NaTeO3 (No. 146) (gap: G0W0) was studied in G0W0@r2SCAN, where its theoretical E_g^dir (G0W0, no excitonic effects) equals 2.68 eV.